Simulation summary

With HSE06, we obtain for CrTiSb in No. 62 (remark: doubtful) a total spin moment of 0.00 μB/formula unit. Calculations on FeBa2Cl6 in No. 14 with r2SCAN+U+rVV10 yield a total magnetic moment of 0.00 μB/formula unit. With r2SCAN, we obtain for OsIrSiP7 in P21 a magnetic moment of 0.00 μB/formula unit. Calculations on Cs2SnCoO3 in Pnma with r2SCAN (remark: another spin order may be lower) yield a magnetic moment of 3.00 μB per formula unit. Calculations on Cu2Pd5MnCa2 in No. 127 with r2SCAN yield a net magnetic moment per f.u. of 0.00 Bohr magnetons. With r2SCAN, we obtain for MnRh5Ni2 in I4/mmm a magnetic moment per formula unit of 5.37 μB. With PBEsol, we obtain for TcMo2Ge in No. 131 a magnetic moment of 0.00 μB/formula unit. With r2SCAN+rVV10, we obtain for Zn2Al2PN5 in Cc a magnetic moment of 0.00 μB per formula unit. With HSE06, we obtain for FeCsO2 in No. 122 a magnetic moment of 0.00 μB per formula unit. With r2SCAN, we obtain for AgTe2 in No. 58 a net magnetisation of 0.00 μB per formula unit. With r2SCAN, we obtain for CoNiSb2S2 in No. 4 a magnetic moment of 1.00 μB/formula unit. With r2SCAN, we obtain for Co3Mn in No. 225 a net magnetic moment of 9.10 μB per formula unit.